{"compound": "triclinic Li3MnVP4O14", "space_group": "P1", "method": "r²SCAN+U", "avg. Bader charge (Li) [e]": 0.91, "avg. Bader charge (Mn) [e]": 1.61, "avg. Bader charge (V) [e]": 2.07, "avg. Bader charge (P) [e]": 3.88, "avg. Bader charge (O) [e]": -1.57}